Task: estimate the BLYP result for Al_{Co} (next to 6 Co, 3 Cu and 3 Ni) in Co₄CuNi [No. 146] (1 in 16).
Answer: DOS within ~0.4 eV of E_F 1.093 states/eV per atom, spin polarization around the Fermi energy -64.84 % and max. atomic spin moment m_s 1.602 μ_B